Simulation summary

Within derived from perturbation theory for the dielectric response (r2SCAN), K5HfTe3Cl3 (P2_1/m) is found to have a max. principal BEC of Hf of 10.84 e and a maximum refractive index n over all polarization directions of 2.85.